Formula & Space group & Theory & Remark & Result \\
\hline
LiTiCo$_2$H$_6$ & Fm$\bar{3}$m, no. 225 & DFT (r2SCAN) & - & conventional cell volume (40 atoms) 261.2 Å³; volume per atom 6.530 Å³ \\
Ca$_2$Pt$_3$Si & R$\bar{3}$m, no. 166 & PET-MAD-S 1.6 (machine-learned potential) & - & unit cell volume (hexagonal axes, Z = 3) 322.9 Å³ \\
K$_8$OI$_3$Br$_3$ & R$\bar{3}$m, no. 166 & r2SCAN+rVV10 & - & unit cell volume (hexagonal axes) 1781 Å³; number of atoms in the cell 45; volume per atom 39.57 Å³ \\
WAsBr & P6$_3$mc, no. 186 & optB86b-vdW & - & volume of the conventional unit cell 122.5 Å³; number of atoms in the cell 6 \\
CoPd$_2$Ni$_3$GeSi$_5$ & Pmm2, no. 25 & DFT (r2SCAN) & - & unit cell volume (Z = 1) 150.4 Å³ \\
PbZn5Te6 & P3m1 & DFT (r2SCAN) & - & volume of the unit cell (12 atoms) 372.6 Å³ \\
Rb$_2$Ag$_2$HfS$_4$ & C222, no. 21 & rMS-RPBEl & - & conventional cell volume 532.7 Å³; number of formula units Z 2; volume per atom 29.59 Å³ \\
Cl & Cmce, no. 64 & PET-OMAD-S+D3(BJ) (machine-learned potential) & doubtful: it relaxed to a cell whose proportions differ from the given one's by over 8% & cell volume (8 atoms) 190.4 Å³; volume per atom 23.80 Å³ \\
PtAuGa2 & Pmc21 & SevenNet-l3i5 (machine-learned potential) & - & volume of the conventional unit cell 140.8 Å³; number of atoms in the cell 8; volume per atom 17.60 Å³ \\
BAlAsSb & R3m, no. 160 & MACE-MPA-0 (machine-learned potential) & - & unit cell volume (hexagonal axes, 12 atoms) 252.0 Å³ \\
Nb4W3Mo2 & P-3m1 & DFT-PBEsol & - & cell volume 146.9 Å³; number of atoms in the cell 9; volume per atom 16.32 Å³ \\
CaSnO$_3$ & Pnma, no. 62 & r2SCANh & - & conventional cell volume 245.2 Å³; number of atoms in the cell 20 \\
TiRuSi & P$\bar{6}$2m, no. 189 & DFT-PBEsol & - & volume of the conventional unit cell (Z = 3) 125.7 Å³ \\
ordered Hf$_{0.5}$Zr$_{0.5}$O$_2$ & Pc, no. 7 & DFT-PBEsol & - & volume of the conventional unit cell (12 atoms) 132.7 Å³; volume per atom 11.06 Å³ \\
Y$_3$GeN$_2$ & P6$_3$/mmc, no. 194 & DFT (r2SCAN) & - & unit cell volume (12 atoms) 211.7 Å³; volume per atom 17.64 Å³ \\
NbSe$_2$ & P$\bar{6}$m2, no. 187 & r2SCAN+D4 & - & conventional cell volume (Z = 4) 272.5 Å³ \\
bcc Ti & - & DFT-PBE & - & cell volume (2 atoms) 34.42 Å³; volume per atom 17.21 Å³ \\
K2LiFeCl6 & P21/c & r2SCAN+U+rVV10 & - & cell volume (20 atoms) 462.2 Å³; volume per atom 23.11 Å³ \\
LaTiO3 & R-3c & r2SCAN+U & - & unit-cell volume (hexagonal axes) 375.9 Å³; number of formula units Z 6; volume per atom 12.53 Å³ \\
NaTaOCl$_4$ & C2, no. 5 & SevenNet-0+D3(BJ) (machine-learned potential) & - & cell volume (14 atoms) 313.2 Å³; volume per atom 22.37 Å³ \\
Ba$_5$La$_3$Te$_8$ & R$\bar{3}$m, no. 166 & DFT (r2SCAN) & - & unit cell volume (hexagonal axes, 48 atoms) 1898 Å³ \\
Ag$_2$Ge$_2$RuS$_5$ & P1, no. 1 & r2SCAN+rVV10 & - & unit cell volume 1590 Å³; number of atoms in the cell 80 \\
Na$_2$B$_3$O & I4/mmm, no. 139 & r2SCAN+rVV10 & - & conventional cell volume 239.3 Å³; number of atoms in the cell 24; volume per atom 9.970 Å³ \\
Cd$_2$AsSe$_4$F & P1, no. 1 & r2SCAN+rVV10 & - & unit-cell volume 2020 Å³; number of formula units Z 10 \\
NiSe & P42/mmc & DFT-PBEsol & - & volume of the unit cell 72.45 Å³; number of atoms in the cell 4 \\
Li$_2$Al$_2$Se$_3$Te & C2, no. 5 & PET-MAD-S 1.6 (machine-learned potential) & - & volume of the conventional unit cell 397.3 Å³; number of formula units Z 2; volume per atom 24.83 Å³ \\
monoclinic Bi$_2$O$_3$ & - & PBE0 & - & conventional cell volume (Z = 4) 340.4 Å³ \\
CdZnSe2 & P3m1 & PET-OMat-S (machine-learned potential) & - & unit cell volume 106.8 Å³; number of atoms in the cell 4 \\
NaBa$_2$As & R$\bar{3}$m, no. 166 & hybrid DFT (HSE06) & - & cell volume V (hexagonal axes) 586.4 Å³; number of formula units Z 3 \\
In & Fm-3m & DFT-PBE & - & unit cell volume (4 atoms) 109.8 Å³; volume per atom 27.46 Å³ \\
Tl3In2AlSe6 & I4/mcm & r2SCAN+rVV10 & - & unit-cell volume 1308 Å³; number of formula units Z 4; volume per atom 27.26 Å³ \\
PdSnF$_6$ & R$\bar{3}$m, no. 166 & hybrid DFT (HSE06) & - & volume of the unit cell (hexagonal axes) 320.0 Å³; number of atoms in the cell 24 \\